crystal; space group; theory; remark; result
CaHf7O15; #1; r2SCAN; -; "formation energy relative to the convex hull 58 meV atom⁻¹; E_coh 7.59 eV per atom; crystal density 9.46 g/cm^3; formation energy with SOC -3.707 eV per atom"
DyMo2SbO9; #15; r2SCAN; 4f levels left out; "formation energy relative to the convex hull 0.0 meV atom⁻¹; crystal density 5.10 g/cm^3; formation energy with SOC -2.392 eV per atom"
C26H20N2O2S4; #2; r2SCAN+rVV10; -; "formation energy relative to the convex hull 167 meV atom⁻¹; E_coh 5.17 eV per atom; crystal density 1.55 g/cm^3"
GdYO2Se; #156; r2SCAN; -; "formation energy relative to the convex hull 2 meV atom⁻¹; E_coh 6.65 eV per atom; crystal density 6.71 g/cm^3"